Calculated properties

- BiIn3Te2 [P-3m1], temperature: 300, grain: 20: Boltzmann equation in r²SCAN+rVV10 mean width of the phonons, as a share of their frequency, at 300 K by the Boltzmann equation in r2SCAN 3.60 %